First-principles data

TASK run on SnC (space group P3m1), +2.4% biaxial strain in the (0001) plane finished: calculated bandgap energy = 0.98 eV